r2SCAN shifted to the HSE06 gap gives BaSrCaWO6 (Cm) a refractive index in the long-wavelength limit of 2.03, a high-frequency relative permittivity of 4.11, an index of refraction n for 589 nm light of 2.08, a Δn(λ → ∞) of 0.009, a birefringence Δn at 589 nm of 0.009 and an Abbe number V_d of 28.
r2SCAN shifted to the HSE06 gap gives CuAuIn2S4 (Fmm2) a refractive index in the long-wavelength limit of 2.62, a high-frequency relative permittivity of 6.88, an index of refraction n for 589 nm light of 2.96, a Δn(λ → ∞) of 0.224, a birefringence Δn at 589 nm of 0.388 and a direct absorption onset at α = 1 μm⁻¹ of 1.87 eV.
r2SCAN+rVV10 shifted to the HSE06 gap predicts that C14H17NO (P-1) has a refractive index in the long-wavelength limit of 1.79, a high-frequency relative permittivity of 3.19, an index of refraction n for 589 nm light of 1.84, a Δn(λ → ∞) of 0.319, a birefringence Δn at 589 nm of 0.386 and an Abbe number V_d of 18.
r2SCAN+rVV10 shifted to the HSE06 gap gives C15H11Br2CuN2O (P-1) a refractive index in the long-wavelength limit of 1.99, a high-frequency relative permittivity of 3.96, an index of refraction n for 589 nm light of 2.68, a Δn(λ → ∞) of 0.541, a birefringence Δn at 589 nm of 2.089 and a direct absorption onset at α = 1 μm⁻¹ of 1.50 eV.
r2SCAN+rVV10 shifted to the HSE06 gap gives NaZn2AlSe4 (I-42m) a refractive index in the long-wavelength limit of 2.30, a high-frequency relative permittivity of 5.28, an index of refraction n for 589 nm light of 2.43, a Δn(λ → ∞) of 0.021, a birefringence Δn at 589 nm of 0.013 and a direct absorption onset at α = 1 μm⁻¹ of 2.84 eV.
r2SCAN+rVV10 shifted to the HSE06 gap predicts that Rb3Nd2TbTe6 (C2/m) has a refractive index in the long-wavelength limit of 2.48, a high-frequency relative permittivity of 6.15, an index of refraction n for 589 nm light of 2.80, a Δn(λ → ∞) of 0.167, a birefringence Δn at 589 nm of 0.313 and a direct absorption onset at α = 1 μm⁻¹ of 2.70 eV.
r2SCAN shifted to the HSE06 gap gives RbCuH2F8 (C2/m) a refractive index in the long-wavelength limit of 1.75, a high-frequency relative permittivity of 3.08, an index of refraction n for 589 nm light of 1.92, a Δn(λ → ∞) of 0.039, a birefringence Δn at 589 nm of 0.087 and a direct absorption onset at α = 1 μm⁻¹ of 2.84 eV.
r2SCAN shifted to the HSE06 gap gives ZnPdTeO6 (P-31c) a refractive index in the long-wavelength limit of 2.33, a high-frequency relative permittivity of 5.43, an index of refraction n for 589 nm light of 2.45, a Δn(λ → ∞) of 0.248, a birefringence Δn at 589 nm of 0.296 and an Abbe number V_d of 14.
r2SCAN+U+rVV10 shifted to the HSE06 gap predicts that VF4 (P21/c) has a refractive index in the long-wavelength limit of 1.69, a high-frequency relative permittivity of 2.84, an index of refraction n for 589 nm light of 1.71, a Δn(λ → ∞) of 0.255, a birefringence Δn at 589 nm of 0.274 and an Abbe number V_d of 34.
r2SCAN shifted to the HSE06 gap with spin–orbit coupling gives Rb2NaGaBi2 (Ibam) a refractive index in the long-wavelength limit of 3.89, a high-frequency relative permittivity of 15.1, an index of refraction n for 589 nm light of 3.18, a Δn(λ → ∞) of 0.918, a birefringence Δn at 589 nm of 0.701 and a direct absorption onset at α = 1 μm⁻¹ of 0.25 eV.
r2SCAN+rVV10 shifted to the HSE06 gap predicts that RaCmCl5 (C2/c) has a refractive index in the long-wavelength limit of 1.85, a high-frequency relative permittivity of 3.41, an index of refraction n for 589 nm light of 1.87, a Δn(λ → ∞) of 0.032, a birefringence Δn at 589 nm of 0.034 and an Abbe number V_d of 47.
r2SCAN shifted to the HSE06 gap predicts that K4AtO5 (I4) has a refractive index in the long-wavelength limit of 1.84, a high-frequency relative permittivity of 3.40, an index of refraction n for 589 nm light of 1.89, a Δn(λ → ∞) of 0.162, a birefringence Δn at 589 nm of 0.414 and a direct absorption onset at α = 1 μm⁻¹ of 1.78 eV.
r2SCAN shifted to the HSE06 gap gives KFeScS3 (P21/m) a refractive index in the long-wavelength limit of 2.44, a high-frequency relative permittivity of 5.95, an index of refraction n for 589 nm light of 2.35, a Δn(λ → ∞) of 0.645, a birefringence Δn at 589 nm of 1.695 and a direct absorption onset at α = 1 μm⁻¹ of 1.73 eV.
r2SCAN shifted to the HSE06 gap gives NaThON (R-3m) a refractive index in the long-wavelength limit of 2.23, a high-frequency relative permittivity of 4.97, an index of refraction n for 589 nm light of 2.31, a Δn(λ → ∞) of 0.070, a birefringence Δn at 589 nm of 0.079 and a direct absorption onset at α = 1 μm⁻¹ of 3.69 eV.
r2SCAN shifted to the HSE06 gap gives LiAcZr2N4 (Cmcm) a refractive index in the long-wavelength limit of 2.89, a high-frequency relative permittivity of 8.36, an index of refraction n for 589 nm light of 3.26, a Δn(λ → ∞) of 0.178, a birefringence Δn at 589 nm of 0.597 and a direct absorption onset at α = 1 μm⁻¹ of 1.54 eV.
r2SCAN+rVV10 shifted to the HSE06 gap predicts that Fr2NaTlCl6 (Fm-3m) has a refractive index in the long-wavelength limit of 1.79, a high-frequency relative permittivity of 3.21, an index of refraction n for 589 nm light of 1.84, an Abbe number V_d of 22, a direct absorption onset at α = 1 μm⁻¹ of 3.38 eV and a calculated optical absorption onset relative to E_g of 0.23 eV.
r2SCAN+U shifted to the HSE06 gap predicts that BaCo2Sn4O11 (C2/c) has a refractive index in the long-wavelength limit of 1.97, a high-frequency relative permittivity of 3.90, an index of refraction n for 589 nm light of 2.02, a Δn(λ → ∞) of 0.055, a birefringence Δn at 589 nm of 0.059 and a direct absorption onset at α = 1 μm⁻¹ of 3.71 eV.
r2SCAN shifted to the HSE06 gap gives Cu2GeS3 (Fdd2) a refractive index in the long-wavelength limit of 3.08, a high-frequency relative permittivity of 9.47, an index of refraction n for 589 nm light of 3.50, a Δn(λ → ∞) of 0.007, a birefringence Δn at 589 nm of 0.313 and a direct absorption onset at α = 1 μm⁻¹ of 1.13 eV.
r2SCAN shifted to the HSE06 gap with spin–orbit coupling gives CsTl3(SeO3)2 (P-3) a refractive index in the long-wavelength limit of 2.02, a high-frequency relative permittivity of 4.09, an index of refraction n for 589 nm light of 2.10, a Δn(λ → ∞) of 0.068, a birefringence Δn at 589 nm of 0.059 and an Abbe number V_d of 18.
r2SCAN+rVV10 shifted to the HSE06 gap predicts that RbPuTe4 (P4/nbm) has a refractive index in the long-wavelength limit of 3.06, a high-frequency relative permittivity of 9.38, an index of refraction n for 589 nm light of 3.54, a Δn(λ → ∞) of 0.950, a birefringence Δn at 589 nm of 1.444 and a direct absorption onset at α = 1 μm⁻¹ of 1.24 eV.
r2SCAN+rVV10 shifted to the HSE06 gap gives RbTaH2Cl8 (P-1) a refractive index in the long-wavelength limit of 1.80, a high-frequency relative permittivity of 3.24, an index of refraction n for 589 nm light of 1.86, a Δn(λ → ∞) of 0.056, a birefringence Δn at 589 nm of 0.059 and an Abbe number V_d of 19.
r2SCAN+U shifted to the HSE06 gap gives Li6MnBr8 (Fm-3m) a refractive index in the long-wavelength limit of 1.82, a high-frequency relative permittivity of 3.31, an index of refraction n for 589 nm light of 1.85, an Abbe number V_d of 38, a direct absorption onset at α = 1 μm⁻¹ of 5.72 eV and a calculated optical absorption onset relative to E_g of 0.72 eV.
r2SCAN+rVV10 shifted to the HSE06 gap predicts that KTlSr2Br6 (R3) has a refractive index in the long-wavelength limit of 1.75, a high-frequency relative permittivity of 3.08, an index of refraction n for 589 nm light of 1.79, a Δn(λ → ∞) of 0.022, a birefringence Δn at 589 nm of 0.025 and an Abbe number V_d of 28.
r2SCAN shifted to the HSE06 gap with spin–orbit coupling predicts that Ca2PoF2 (I4/mmm) has a refractive index in the long-wavelength limit of 2.34, a high-frequency relative permittivity of 5.49, an index of refraction n for 589 nm light of 2.64, a Δn(λ → ∞) of 0.291, a birefringence Δn at 589 nm of 0.557 and a direct absorption onset at α = 1 μm⁻¹ of 2.18 eV.
r2SCAN+rVV10 shifted to the HSE06 gap gives RbMo2O2F9 (P2/c) a refractive index in the long-wavelength limit of 1.70, a high-frequency relative permittivity of 2.89, an index of refraction n for 589 nm light of 1.73, a Δn(λ → ∞) of 0.109, a birefringence Δn at 589 nm of 0.116 and an Abbe number V_d of 38.
r2SCAN+U+rVV10 shifted to the HSE06 gap gives MnRe2O8 (C2/m) a refractive index in the long-wavelength limit of 2.05, a high-frequency relative permittivity of 4.20, an index of refraction n for 589 nm light of 2.12, a Δn(λ → ∞) of 0.054, a birefringence Δn at 589 nm of 0.071 and an Abbe number V_d of 22.
r2SCAN+U shifted to the HSE06 gap gives FeSnF4 (P-1) a refractive index in the long-wavelength limit of 1.78, a high-frequency relative permittivity of 3.18, an index of refraction n for 589 nm light of 1.83, a Δn(λ → ∞) of 0.078, a birefringence Δn at 589 nm of 0.098 and an Abbe number V_d of 23.
r2SCAN shifted to the HSE06 gap predicts that Tl3Sc2PuS6 (C2/m) has a refractive index in the long-wavelength limit of 2.67, a high-frequency relative permittivity of 7.12, an index of refraction n for 589 nm light of 2.93, a Δn(λ → ∞) of 0.033, a birefringence Δn at 589 nm of 0.048 and a direct absorption onset at α = 1 μm⁻¹ of 2.34 eV.
r2SCAN shifted to the HSE06 gap gives Gd2OS2 (P21/c) a refractive index in the long-wavelength limit of 2.40, a high-frequency relative permittivity of 5.77, an index of refraction n for 589 nm light of 2.51, a Δn(λ → ∞) of 0.063, a birefringence Δn at 589 nm of 0.074 and an Abbe number V_d of 17.
r2SCAN+U shifted to the HSE06 gap predicts that Zn2FeWO6 (P1) has a refractive index in the long-wavelength limit of 2.29, a high-frequency relative permittivity of 5.24, an index of refraction n for 589 nm light of 2.49, a Δn(λ → ∞) of 0.091, a birefringence Δn at 589 nm of 0.217 and a direct absorption onset at α = 1 μm⁻¹ of 2.20 eV.
r2SCAN shifted to the HSE06 gap gives Ag4GeO5 (I4) a refractive index in the long-wavelength limit of 4.63, a high-frequency relative permittivity of 21.5, a Δn(λ → ∞) of 3.231, a birefringence Δn at 589 nm of 1.416, a direct absorption onset at α = 1 μm⁻¹ of 0.70 eV and a calculated optical absorption onset relative to E_g of 0.16 eV.
r2SCAN shifted to the HSE06 gap predicts that Rb2CuCr4O14·2H2O (P-1) has a refractive index in the long-wavelength limit of 1.86, a high-frequency relative permittivity of 3.45, an index of refraction n for 589 nm light of 1.90, a Δn(λ → ∞) of 0.127, a birefringence Δn at 589 nm of 0.143 and an Abbe number V_d of 25.